Computed values

Formula & Symmetry & System & Theory & Remark & Result \\
\hline
TlMn₃Se₅ & C2/m & - & r²SCAN & - & net spin magnetisation including spin-orbit coupling 12.00 μB per formula unit \\
GaRhS₃ & Pnma & - & r²SCAN & - & wavenumber of the most intense infrared band 346 1/cm; intensity of the strongest IR band 221 km/mol; total infrared absorption intensity 722 km/mol; ω_LO,max 417 1/cm \\
IrSn4 & P3121 & - & optB88-vdW & doubtful: it includes the strain energy of another functional's geometry & formation energy from the elements -0.11 eV per atom \\
cubic CuI(110)/CuInTe₂(110) heterojunction & - & - & r²SCAN+rVV10 & not checked against measurements & barrier height for holes going from CuI to CuInTe₂ -0.10 eV; barrier height for electrons going from CuInTe₂ to CuI 1.15 eV \\
Sr₂InGaS₅ & Cmc2₁ & p-type transport & HSE06 with spin–orbit coupling & - & Seebeck coefficient at 300 K and a carrier concentration of 1e+18 cm⁻³ 574 μV K⁻¹; Seebeck coefficient at 300 K and a carrier concentration of 1e+19 cm⁻³ 380 μV K⁻¹; Seebeck coefficient at 300 K and a carrier concentration of 1e+20 cm⁻³ 211 μV K⁻¹; Seebeck coefficient at 300 K and a carrier concentration of 1e+21 cm⁻³ 90 μV K⁻¹ \\
NbV₂Rh & P4₂/mmc & - & r²SCAN & - & ratio of absorption cross-section to particle volume for a small sphere suspended in water at wavelengths of 400 to 700 nm 10 μm²/μm³; ratio of absorption cross-section to particle volume for a small sphere suspended in water at wavelengths of 700 to 1350 nm 2.5 μm²/μm³ \\
chalcopyrite BeGeN₂ & - & neutral vacant N site & r²SCAN & - & vacancy-induced change in total magnetic moment 1 μ_B \\
CdHg2Te3 & Cmc21 & - & r²SCAN & - & lattice parameter along the a axis 13.91 Å; cell parameter along the b axis 8.035 Å; cell length c 7.621 Å; density 6.988 g/cm³; mean nearest-neighbor separation 2.842 Å \\